Calculated properties

Formula	Symmetry	System	Theory	Remark	Result	measured
Mg₂SiO₄	Cmc2₁, No. 36	substitutional rhenium on the silicon site (Re_Si), 1-in-6 replacement	r²SCAN	doubtful	largest local magnetic moment (spin contribution) 1.633 μB	-
Pd5AgSi	P4/mmm	-	r²SCAN	-	average interband ε₂ between 800 and 2500 nm 33	-
MnSeS	R3m, No. 160	-	r2SCAN+rVV10	-	avg. spin mag. moment per Mn (own + induced) 3 μB	-
Ti3Nb2Mo2	C2/m	-	r²SCAN	-	calculated E_g 0.0 eV	-
Hf₆N₂O	P3̄1m, No. 162	external pressure of 7.5 GPa	MACE-MPA-0 (machine-learned potential)	without LO-TO splitting	highest phonon wavenumber at q = 0 (without LO–TO splitting) 507 cm⁻¹	-
InSe	I4/mmm, No. 139	-	r2SCAN+rVV10	-	ΔE_f -0.6 eV/atom	InSe (phase not stated): formation enthalpy = -0.611 eV/atom (298 K, combustion calorimetry)
SnGa₄Pd₃La₂	P4̄m2, No. 115	-	r²SCAN	-	real part of the relative permittivity at 633 nm -3.1; imaginary part of the dielectric function at 633 nm 19	-
NiPtFe₄	-	thin film exposing the (110) face, ca. 8 Å thick, in the ordered crystal's own setting, outermost Fe sites occupied by Co	HSE	-	calculated E_g 0.0 eV	-
Al₃Zn₂Ni₄Fe₂Ti	P3̄m1, No. 164	double counting: fixed, bands: pbesol, kelvin: 600	PBEsol+DMFT at 600 K with a fixed double counting	-	relative DMFT spectral weight of the magnetic ions at the poorer gap edge (taken as 0 for no gap or a gap set by a wide band) 0.00 %	-
Mg3Pt2	C2/m	-	r²SCAN	-	interband contribution to ε_2 at 0.5 eV 111; interband contribution to ε_2 at 0.75 eV 82; interband contribution to ε_2 at 1 eV 50; interband contribution to ε_2 at 1.25 eV 30; interband contribution to ε_2 at 1.5 eV 21; interband contribution to ε_2 at 2 eV 13	-
BiAgPd₂	Fm3̄m, No. 225	-	r²SCAN	-	ΔE_f -0.2 eV/atom	-
Ca2Pt3AgSn4	P-4m2	119Sn Mössbauer spectrum	r²SCAN	-	site-averaged isomer shift δ_IS (CaSnO₃ or SnO₂ reference) 1.68 mm/s	-
GaZnAg₆	P4/mmm, No. 123	-	r²SCAN	-	theoretical density 9.727 g/cm3; mean nearest-neighbour (NN) spacing 2.846 Å	-
AgGeSiP3	Cm	P on Si's site	HSE	-	transition level ε(-1/0) measured from the VBM 0.04 eV; transition level ε(-1/0) measured down from the CBM 0.27 eV	-
AgK₂Rb₃Br₆	C2/m, No. 12	-	r2SCAN+rVV10	-	distance to the convex hull 42 meV atom⁻¹; energy of cohesion 3.06 eV/atom; theoretical density 3.66 g/cm3	-
Mo₇La₇O₃₀	R3̄, No. 148	absolute temperature 300 K	r2SCAN+U	-	κ_L along a 2.0 W m⁻¹ K⁻¹; b-axis lattice thermal conductivity 2.0 W m⁻¹ K⁻¹; lattice part of the thermal conductivity along c 2.3 W m⁻¹ K⁻¹	-
(001) Zn₂AgPt₃ surface	P4/mmm, No. 123	outermost layer Pt, subsurface Zn and, on the other side, outermost layer Ag, subsurface Pt	r²SCAN	-	surface energy averaged over both terminations 1.44 J/m²; average isotropic surface stress (positive = tensile) 2.0 N/m	-
V₄NiCuO₁₂	C2, No. 5	-	r2SCAN+U	-	Cu-site V_zz -21.7 ×10²¹ V/m²; asymmetry parameter of the electric field gradient at Cu 0.07; modulus of the copper nuclear quadrupole coupling e²Qq/h 116 MHz; highest NQR transition frequency for Cu 57.8 MHz; Ni-site V_zz 6.00 ×10²¹ V/m²; asymmetry parameter of the electric field gradient at Ni 0.04	-
Ba2InGaO5	Imma	-	HSE	-	calculated E_g 2.9 eV	-
PdLa₂Te₃	Pnma, No. 62	-	HSE	-	calculated E_g 0.7 eV	-
ZnHg₂PbSe₄	Pm, No. 6	-	GGA-PBEsol	without LO-TO splitting	highest phonon wavenumber at q = 0 (without LO–TO splitting) 208 cm⁻¹	-
WZrCdO₆	P4₂nm, No. 102	-	r²SCAN	-	4d-projected electron count per Cd site in the occupied bands 9.9; barycentre of the filled part of the Cd 4d band referenced to the valence band edge E_v -6.44 eV; 4d-projected electron count per Zr site in the occupied bands 1.7; barycentre of the filled part of the Zr 4d band referenced to the valence band edge E_v -3.48 eV; 5d-projected electron count per W site in the occupied bands 3.0; barycentre of the filled part of the W 5d band referenced to the valence band edge E_v -4.51 eV	-
Bi6AuO12	R-3	-	r²SCAN	-	ΔE_f -1.0 eV/atom	-
Sr2Nb2O7	Cmc21	-	DD-r2SCANH with spin-orbit coupling	-	calculated E_g 5.1 eV	band gap = 4.1 eV ((110) layered perovskite)